Computed values

Q: What does r²SCAN give for Zr3Ga3Al (Cmcm)?
A: The total magnetic moment per formula unit is 0.00 μB.

Q: What does r²SCAN+U give for CaYNiF₇ (No. 11)?
A: The net magnetic moment is 0.00 μB per formula unit.